compound; symmetry; functional; density of electronic states at ε_F [per eV per atom]
orthorhombic Ir2 Sc3 Si4; Pnma, No. 62; r²SCAN; 0.38
tetragonal Ag1 Ba2 Ge3 Zn4; P-4m2, No. 115; r²SCAN; 0.33
ScHf3Te8; R-3m; r2SCAN+rVV10; 0.22
cubic Ca1 In7; Fm-3m, No. 225; r²SCAN; 0.50
tetragonal Al2 Cu1 Ir2 Ni1 Zr2; P-4m2, No. 115; r²SCAN; 0.33
monoclinic Ag2 Ba6 Pt1 Rh1; P2_1/c, No. 14; r²SCAN; 0.70
Hf5Ru4Pd; P4/mmm; r²SCAN; 0.47
cubic Al1 Ga1 Sn1; F-43m, No. 216; r²SCAN; 0.12
FeRhSe2; P-4m2; r2SCAN+rVV10; 0.36
orthorhombic Cu1 Mg6 Ni5; Cmmm, No. 65; r²SCAN; 0.39
orthorhombic Sr3 Zn4; Immm, No. 71; r²SCAN; 0.90
orthorhombic Al3 Nb2 Ti3; Immm, No. 71; r²SCAN; 0.64
tetragonal Ge2 Pd2 Sr1; P4/nmm, No. 129; r²SCAN; 0.46
orthorhombic Al1 Rh2 Zr2; Immm, No. 71; r²SCAN; 0.77
orthorhombic Mo3 Ta2 V3; Immm, No. 71; r²SCAN; 0.92
tetragonal Si2 Ti1 Y2; P4/mbm, No. 127; r²SCAN; 0.44